| crystal | space group | functional | remark | result |
|---|---|---|---|---|
| rhombohedral Mg2VSbO6 | R3 | r²SCAN | - | net magnetization 0.00 μB/atom |
| SiSn | P63mc | GGA-PBEsol | - | volume per atom 26.9 A^3/atom |
| ZrO2(001) (P42/nmc) covered by ZrSiSe(001) (P4/nmm) | - | r²SCAN+rVV10 | this method failed a lab check: work of separation | separation work 1.37 J/m² |
| monoclinic K2AcScTe4 | P2/m | r²SCAN+rVV10 | - | average atomic basin volume of potassium from Bader analysis 22.8 Å³; average atomic basin volume of scandium from Bader analysis 12.8 Å³; average atomic basin volume of actinium from Bader analysis 26.9 Å³; average atomic basin volume of tellurium from Bader analysis 51.9 Å³ |
| Ba2Ir3O8 | C2/m | r²SCAN shifted to the HSE06 gap | - | n_∞ 2.82; ε_inf 7.94; real part of the complex refractive index at 589 nm 2.16; birefringence in the long-wavelength limit 1.027; 589 nm birefringence 0.686; direct absorption edge (α = 1 μm⁻¹) 1.39 eV |
| tetragonal ordered Mg0.8Cd0.2S | I-4m2 | r²SCAN | - | m_n* parallel to the (001) plane 0.29 m_0; conduction-band effective mass along c 0.33 m_0 |
| Hf2Pd3CuAl2 | P3m1 | r²SCAN | - | unscreened Drude ħω_p 3.84 eV; unscreened plasma energy (minimum over polarisation directions) 2.02 eV; lowest plasmon energy 14.15 eV; fraction of incident sunlight absorbed by an opaque specimen 49 %; fraction of daylight transmitted by a 10-nm-thick film 34 %; hyperbolic bandwidth 0.00 eV |
| orthorhombic PtAu3Ga2 | Cmc21 | r²SCAN | - | ω_p 5.01 eV; root-mean-square Fermi velocity 7.84 ×10⁵ m/s; figure of merit ρ_0λ 16.3 ×10⁻¹⁶ Ω m²; minimum plasma frequency 4.62 eV; highest plasma frequency ω_p in any direction 5.38 eV; ρλ product along the best axis 14.6 ×10⁻¹⁶ Ω m² |